Bi2O2Te (I4/mmm) (gap: HSE06, wavelength: 365, period: 100, width: 30, height: 150) was studied in an index that was given by hand (remark: with an index that was given by hand), where its 365 nm extinction ratio as a wire-grid polarizer equals 63.1 dB, its transmission of the wire grid at 365 nm equals 58 %, its refractive index n of the film at 365 nm equals 3.95 and its k (film, λ = 365 nm) equals 2.47.